Calculated properties

According to r2SCAN, monoclinic YOsO₄ (P2/c) has a unit cell volume (Z = 2) of 148.0 Å³.

According to PBE, rhombohedral Cs₂ClBr (R3̄m) has a unit cell volume (hexagonal axes) of 567.4 Å³ and a number of formula units Z of 3.